Computed values

r2SCAN+rVV10 run on P42/mnm IrO2(101) on Fm-3m Rh(111) finished: separation work = 3.13 J/m², minimum distance across the interface d_min = 1.96 Å, Φ(film) − Φ(substrate) = 0.10 eV
r2SCAN+rVV10 run on SrIn2P2 (0001)/SrMg2N2 (0001) interface finished: separation work = 1.10 J/m², minimum distance across the interface d_min = 2.20 Å, interfacial dipole = 1.63 eV
r2SCAN+rVV10 run on Ba2PdF6 (100)/LaOF (001) interface finished: separation work = 1.31 J/m², minimum distance across the interface d_min = 2.39 Å, interfacial dipole = -1.58 eV
r2SCAN+rVV10 run on Pm-3m ScAl3(100) on Pnma CaSnO3(010) (remark: this method failed a lab check: work of separation) finished: separation work = 2.61 J/m²
r2SCAN+rVV10 run on CrO2 (110)/PbS (100) interface (remark: this method failed a lab check: work of separation) finished: separation work = 0.65 J/m²
r2SCAN+rVV10 run on AlInN2 (010) [wurtzite (10-10)]/Cu2CdSiSe4 (110) interface finished: separation work = 0.894 J/m², minimum distance across the interface d_min = 1.95 Å, interfacial dipole = -0.0804 eV
r2SCAN+rVV10 run on AlGaN2 (100) [wurtzite (11-20)]/CdCN2 (01-12) interface finished: separation work = 1.32 J/m², minimum distance across the interface d_min = 1.88 Å, interfacial dipole = 0.72 eV
r2SCAN+rVV10 run on Cd (0001) on a BeO (10−10) (wurtzite structure) substrate (remark: this method failed a lab check: a work of adhesion's change between two substrates) finished: ideal work of separation (W_sep) = 0.41 J/m², work of adhesion (capped at twice the metal surface energy) = 0.41 J/m², contact angle = 96 °